formula & space group & theory & unit cell volume [Å³] & number of formula units Z \\
\hline
Cd$_{4}$Si$_{3}$GeP$_{4}$As$_{4}$ & P1 & SevenNet-l3i5 (machine-learned potential) & 378.6 & 1 \\